DFT results

Crystal; Space group; Functional; Magnetic moment per atom [μB per atom]
RbLiPaSe3; Cmcm; r2SCAN+rVV10; 0.00